| crystal | symmetry | functional | cell volume [Å³] | number of atoms in the cell |
|---|---|---|---|---|
| ordered Hf2In0.5Al0.5 | P-6m2 | TM | 121.6 | 6 |